First-principles data

## ordered RhSb0.25As0.75 in Pm, no. 6
r²SCAN results
interband ε2 (0.5 eV): 42
interband ε2 (0.75 eV): 36
interband ε2 (1 eV): 26
interband ε2 (1.25 eV): 21
interband ε2 (1.5 eV): 19
interband ε2 (2 eV): 22

## ZnHf2C in R-3m, no. 166
r²SCAN results
interband ε2 (3 eV): 15
interband ε2 (5 eV): 7.3

## PtIrSb4 in P2_1/c, no. 14
r²SCAN results
interband ε2 (0.5 eV): 38
interband ε2 (0.75 eV): 10
interband ε2 (1 eV): 13
interband ε2 (1.25 eV): 14
interband ε2 (1.5 eV): 12
interband ε2 (2 eV): 22

## La4NaSe5 in I4/m, no. 87
r2SCAN+rVV10 results
interband ε2 (3 eV): 1.0
interband ε2 (5 eV): 8.0

## Ti8AlC4 in I4/m
r²SCAN results
interband ε2 (0.5 eV): 45
interband ε2 (0.75 eV): 36
interband ε2 (1 eV): 31
interband ε2 (1.25 eV): 20
interband ε2 (1.5 eV): 19
interband ε2 (2 eV): 16

## ScMn2B4 in Immm
r²SCAN results
interband ε2 (0.5 eV): 45
interband ε2 (0.75 eV): 28
interband ε2 (1 eV): 23
interband ε2 (1.25 eV): 21
interband ε2 (1.5 eV): 20
interband ε2 (2 eV): 22

## InMg4Ba2Si3 in P-4m2, no. 115
r²SCAN results
interband ε2 (0.5 eV): 12
interband ε2 (0.75 eV): 9.0
interband ε2 (1 eV): 11
interband ε2 (1.25 eV): 12
interband ε2 (1.5 eV): 10
interband ε2 (2 eV): 12

## Ce2ScB6C3 in P6/mmm
r²SCAN results
interband ε2 (0.5 eV): 34
interband ε2 (0.75 eV): 23
interband ε2 (1 eV): 22
interband ε2 (1.25 eV): 24
interband ε2 (1.5 eV): 23
interband ε2 (2 eV): 18

## Al2AgMgBa in Imm2, no. 44
r²SCAN results
interband ε2 (0.5 eV): 29
interband ε2 (0.75 eV): 32
interband ε2 (1 eV): 29
interband ε2 (1.25 eV): 26
interband ε2 (1.5 eV): 20
interband ε2 (2 eV): 23

## Ca5Pd2Sb in I4/mcm
r²SCAN results
interband ε2 (0.5 eV): 48
interband ε2 (0.75 eV): 34
interband ε2 (1 eV): 21
interband ε2 (1.25 eV): 13
interband ε2 (1.5 eV): 13
interband ε2 (2 eV): 9.4

## V4TaHf in F-43m, no. 216
r²SCAN results
interband ε2 (3 eV): 18
interband ε2 (5 eV): 10

## CuIr2Ti in P4/mmm, no. 123
r²SCAN results
interband ε2 (0.5 eV): 41
interband ε2 (0.75 eV): 32
interband ε2 (1 eV): 27
interband ε2 (1.25 eV): 36
interband ε2 (1.5 eV): 43
interband ε2 (2 eV): 44

## In12RhLa4 in Im-3m, no. 229
r²SCAN results
interband ε2 (3 eV): 9.9
interband ε2 (5 eV): 8.9

## Ca3Rh4P4 in Immm
r²SCAN results
interband ε2 (3 eV): 8.6
interband ε2 (5 eV): 5.8

## MgRh2Sb in I4/mmm
r²SCAN results
interband ε2 (0.5 eV): 16
interband ε2 (0.75 eV): 21
interband ε2 (1 eV): 20
interband ε2 (1.25 eV): 16
interband ε2 (1.5 eV): 12
interband ε2 (2 eV): 14

## Be6Cu6Ti in Immm, no. 71
r²SCAN results
interband ε2 (3 eV): 12
interband ε2 (5 eV): 7.5